Simulation summary

## Heusler LiAg₂Sn
BLYP results
conventional cell volume (Z = 4): 325.0 Å³